Simulation summary

- tetragonal zirconium palladium antimonide Zr₃Pd₄Sb₄ (space group I-42m, tetragonal): r2SCAN meta-GGA unit-cell volume (Z = 2) 504.7 Å³
- LiBiFe2O6 (space group Fdd2): r2SCAN+U unit cell volume (80 atoms) 943.2 Å³, volume per atom 11.79 Å³
- cubic potassium rubidium uranium oxide KRbU₂O₆ (space group Fm-3m, cubic): PBE0 cell volume V 637.5 Å³, number of atoms in the cell 40
- hexagonal intermetallic Ag₃Cu₂In (space group P-6m2, hexagonal): PET-OMat-S (machine-learned potential) unit cell volume 101.8 Å³, number of atoms in the cell 6
- Y2Zn6Al (space group C2/m): r2SCAN meta-GGA conventional cell volume 320.2 Å³, number of atoms in the cell 18, volume per atom 17.79 Å³
- tetragonal Na₄H₃F (space group P4/mmm, tetragonal): SevenNet-l3i5 (machine-learned potential) unit cell volume (Z = 1) 111.3 Å³
- rhombohedral hafnium zirconium titanium telluride HfZrTiTe₆ (space group R3, rhombohedral): PBE+D3(BJ) volume of the unit cell (hexagonal axes) 739.9 Å³, number of formula units Z 3
- chalcopyrite CuGaTe2 (space group I-42d): revTPSS unit cell volume 434.4 Å³, number of atoms in the cell 16, volume per atom 27.15 Å³
- trigonal W₂Se₃Te (space group P-3m1, trigonal): PET-MAD-S 1.6+D3(BJ) (machine-learned potential) volume of the conventional unit cell 262.1 Å³, number of formula units Z 2, volume per atom 21.84 Å³
- monoclinic strontium ytterbium ruthenium oxide Sr₂YbRuO₆ (space group P2₁/c, monoclinic): r2SCAN meta-GGA volume of the unit cell 267.8 Å³, number of formula units Z 2
- monoclinic Ag₃O₂F₂ (space group C2/m, monoclinic): r2SCAN meta-GGA unit cell volume 189.7 Å³, number of formula units Z 2, volume per atom 13.55 Å³
- orthorhombic Ga₂Ag₂TeSe₃ (space group Fmm2, orthorhombic): DFT (PBEsol) unit cell volume 819.2 Å³, number of formula units Z 4
- Ge4SiC3 (space group P3m1): DFT (PBE) unit-cell volume 126.5 Å³, number of formula units Z 1
- Ir4NiSi10 (space group I4/m): DFT (PBEsol) unit cell volume 442.9 Å³, number of formula units Z 2
- C15 LuRh2 (space group Fd-3m): PBE0 conventional cell volume 406.8 Å³, number of formula units Z 8
- trigonal ordered Si₀.₇₅Ge₀.₂₅O₂ (space group P3m1, trigonal): rigid-ion Morse (force field) cell volume (12 atoms) 215.2 Å³
- Ti2WC2Si (space group P63mc): N12 cell volume V 137.2 Å³, number of formula units Z 2
- LaRuAuGe2 (space group P4/nmm): r2SCAN meta-GGA unit cell volume (10 atoms) 198.6 Å³
- rhombohedral Bi₂S₂Te (space group R-3m, rhombohedral): HSE06+D3 conventional cell volume (hexagonal axes) 436.1 Å³, number of atoms in the cell 15
- hexagonal titanium molybdenum nitride TiMoN₂ (space group P-6m2, hexagonal): DFT (PBE) volume of the conventional unit cell (Z = 1) 39.22 Å³
- orthorhombic barium titanate: DFT (PBEsol) cell volume (10 atoms) 127.8 Å³
- cubic ordered Mg₀.₇₅Cd₀.₂₅Te (space group P-43m, cubic): r2SCAN meta-GGA unit cell volume 272.6 Å³, number of atoms in the cell 8
- orthorhombic Zn₆Te₅Se (space group I222, orthorhombic): Stillinger-Weber (force field) (remark: doubtful: it relaxed to a cell whose proportions differ from the given one's by over 8%) unit cell volume (24 atoms) 628.9 Å³, volume per atom 26.20 Å³
- cubic intermetallic W₃Cr (space group Fm-3m, cubic): HSE06 hybrid DFT cell volume (Z = 4) 236.6 Å³
- SiS2 (space group Pna21): r2SCAN meta-GGA cell volume V 265.8 Å³, number of atoms in the cell 12
- orthorhombic intermetallic YAu₃Ga (space group Pnma, orthorhombic): r2SCAN meta-GGA unit-cell volume 389.6 Å³, number of formula units Z 4
- tetragonal BaSrTi₂O₆ (BST50) (space group I4mm, tetragonal): rigid-ion Morse (force field) (remark: doubtful) unit cell volume 249.3 Å³, number of atoms in the cell 20, volume per atom 12.46 Å³
- monoclinic Ta₃MgBa₃KN₈ (space group P2₁/c, monoclinic): r2SCAN meta-GGA volume of the unit cell 1169 Å³, number of formula units Z 4, volume per atom 18.27 Å³
- tetragonal titanium tungsten nitride TiWN (space group P4/nmm, tetragonal): DFT (PBEsol) unit cell volume (6 atoms) 70.35 Å³
- tetragonal ZrHfLaLiO₆ (space group I-4, tetragonal): MACE-MPA-0 (machine-learned potential) unit cell volume 270.7 Å³, number of formula units Z 2
- tetragonal intermetallic ZrGaTl₂ (space group I4/mmm, tetragonal): DFT (PBEsol) unit cell volume 170.1 Å³, number of formula units Z 2
- monoclinic PbTiO₃ (lead titanate) (space group P2₁/m, monoclinic): DFT (PBEsol) unit cell volume (10 atoms) 151.8 Å³, volume per atom 15.18 Å³